First-principles data

At the HSE06 hybrid DFT level, the carbon–chlorine complex (C_Si–Cl_C) in 4H-SiC (remark: C_Si–Cl_C can rearrange into a lower defect) shows a complex binding energy (isolated defects minus complex) for Fermi level at the valence band maximum of 1.54 eV, a complex binding energy (isolated defects minus complex) for Fermi level in the middle of the gap of 2.20 eV and a complex binding energy (isolated defects minus complex) for neutral pair from neutral constituents of 2.53 eV. According to HSE06 hybrid DFT, the vacancy–lithium complex (V_Si–Li_i) in Si-I has a complex binding energy (isolated defects minus complex) for V_Si^× + Li_i^• -> (V_Si-Li_i)^• of 0.50 eV. At the r2SCAN meta-GGA level, the germanium–silicon complex (Ge_Si–Si_N) in β-Si3N4 (remark: some electrons of Ge_Si–Si_N(-3) may be the host's own; Ge_Si–Si_N can rearrange into a lower defect) shows a complex binding energy (isolated defects minus complex) for Ge_Si′′ + Si_N′ -> (Ge_Si-Si_N)′′′ of 0.99 eV. According to HSE06 hybrid DFT, the nitrogen–nitrogen complex (N_O–N_O) in monoclinic ZrO2 (P21/c) (remark: N_O–N_O(+6) may not be converged) has a complex binding energy (isolated defects minus complex) for Fermi level at the host's own trapped hole's level of -2.32 eV. At the r2SCAN meta-GGA level, F on N's site next to Mg on Ga's site in wurtzite GaN (P63mc) shows a complex binding energy (isolated defects minus complex) for F_N^•• + Mg_Ga′ -> (F_N-Mg_Ga)^• of 1.46 eV and a complex binding energy (isolated defects minus complex) for F_N^× + Mg_Ga′ -> (F_N-Mg_Ga)′ of 0.74 eV. At the r2SCAN meta-GGA level, the barium–lutetium complex (Ba_Hf–Lu_Hf) in monoclinic HfO2 (remark: the host may rearrange around Ba_Hf–Lu_Hf(0); the host may rearrange around Ba_Hf(+1); a lower state of Ba_Hf(+1) may be missing) shows a complex binding energy (isolated defects minus complex) for Ba_Hf^• + Lu_Hf′ -> (Ba_Hf-Lu_Hf)^× of 0.43 eV.